First-principles data

r2SCAN gives Zr3Au5 (P4/mmm, No. 123) a 400–700 nm absorption cross section per volume of a sphere in water in the small-particle limit of 14 μm²/μm³ and a 700–1350 nm absorption cross section per volume of a sphere in water in the small-particle limit of 5.2 μm²/μm³.
r2SCAN gives LaCo4Cu (P-6m2, No. 187) a 400–700 nm absorption cross section per volume of a sphere in water in the small-particle limit of 17 μm²/μm³ and a 700–1350 nm absorption cross section per volume of a sphere in water in the small-particle limit of 4.5 μm²/μm³.
r2SCAN predicts that W2PdPt8 (C2/m, No. 12) has a 400–700 nm absorption cross section per volume of a sphere in water in the small-particle limit of 10 μm²/μm³ and a 700–1350 nm absorption cross section per volume of a sphere in water in the small-particle limit of 2.7 μm²/μm³.
r²SCAN+U predicts that Ho2Fe2O7 (Fd-3m) has a 400–700 nm absorption cross section per volume of a sphere in water in the small-particle limit of 12 μm²/μm³ and a 700–1350 nm absorption cross section per volume of a sphere in water in the small-particle limit of 15 μm²/μm³.
r²SCAN+rVV10 predicts that EuCd2As2 (P-3m1) has a 400–700 nm absorption cross section per volume of a sphere in water in the small-particle limit of 6.0 μm²/μm³ and a 700–1350 nm absorption cross section per volume of a sphere in water in the small-particle limit of 2.9 μm²/μm³.
r²SCAN+rVV10 gives CuPd2Te6 (P-31m, No. 162) a 400–700 nm absorption cross section per volume of a sphere in water in the small-particle limit of 14 μm²/μm³ and a 700–1350 nm absorption cross section per volume of a sphere in water in the small-particle limit of 2.5 μm²/μm³.
r2SCAN gives Y4Mg3Ni2 (P2/m, No. 10) a 400–700 nm absorption cross section per volume of a sphere in water in the small-particle limit of 22 μm²/μm³ and a 700–1350 nm absorption cross section per volume of a sphere in water in the small-particle limit of 6.8 μm²/μm³.
r2SCAN gives Hf2RuAu (P4/mmm, No. 123) a 400–700 nm absorption cross section per volume of a sphere in water in the small-particle limit of 18 μm²/μm³ and a 700–1350 nm absorption cross section per volume of a sphere in water in the small-particle limit of 5.6 μm²/μm³.
r2SCAN predicts that La2PdAu3Ge4 (P4mm, No. 99) has a 400–700 nm absorption cross section per volume of a sphere in water in the small-particle limit of 16 μm²/μm³ and a 700–1350 nm absorption cross section per volume of a sphere in water in the small-particle limit of 7.1 μm²/μm³.
r2SCAN gives Fe4Pt5Au (P4/mmm) a 400–700 nm absorption cross section per volume of a sphere in water in the small-particle limit of 13 μm²/μm³ and a 700–1350 nm absorption cross section per volume of a sphere in water in the small-particle limit of 5.2 μm²/μm³.
r2SCAN predicts that Sc8CAs3Se4 (R-3m, No. 166) has a 400–700 nm absorption cross section per volume of a sphere in water in the small-particle limit of 12 μm²/μm³ and a 700–1350 nm absorption cross section per volume of a sphere in water in the small-particle limit of 11 μm²/μm³.
r2SCAN gives PrRhGe3 (I4mm) a 400–700 nm absorption cross section per volume of a sphere in water in the small-particle limit of 12 μm²/μm³ and a 700–1350 nm absorption cross section per volume of a sphere in water in the small-particle limit of 4.0 μm²/μm³.
r2SCAN gives Y6GeSe3S2 (C2/m) a 400–700 nm absorption cross section per volume of a sphere in water in the small-particle limit of 22 μm²/μm³ and a 700–1350 nm absorption cross section per volume of a sphere in water in the small-particle limit of 21 μm²/μm³.
r²SCAN+rVV10 predicts that Bi2Sn3Te6 (R3m) has a 400–700 nm absorption cross section per volume of a sphere in water in the small-particle limit of 9.1 μm²/μm³ and a 700–1350 nm absorption cross section per volume of a sphere in water in the small-particle limit of 3.1 μm²/μm³.
r2SCAN gives CeNi9Si4 (I4/mcm, No. 140) a 400–700 nm absorption cross section per volume of a sphere in water in the small-particle limit of 20 μm²/μm³ and a 700–1350 nm absorption cross section per volume of a sphere in water in the small-particle limit of 6.1 μm²/μm³.
r2SCAN predicts that Pd3Au2Bi2 (C2/m) has a 400–700 nm absorption cross section per volume of a sphere in water in the small-particle limit of 14 μm²/μm³ and a 700–1350 nm absorption cross section per volume of a sphere in water in the small-particle limit of 4.4 μm²/μm³.